Calculated properties

We ran DFT-HSE06 on SnPb5S6 (C2/m) and found that its mean bond length at the Pb site for 6-fold coordination is 2.980 Å.